AlCo3 in R-3m by SevenNet-l3i5 (machine-learned potential) -> volume of the unit cell (hexagonal axes, 36 atoms) 408.9 Å³
Ag₂RuSc₈ in C2/m, No. 12 by DFT (r2SCAN) -> volume of the unit cell 475.4 Å³, number of atoms in the cell 22
AlB2-type ThSi₂ by DFT (r2SCAN) -> volume of the unit cell (3 atoms) 61.23 Å³
alpha-Bi2O3 in P21/c by PBE0 -> volume of the unit cell (Z = 4) 340.4 Å³, volume per atom 17.02 Å³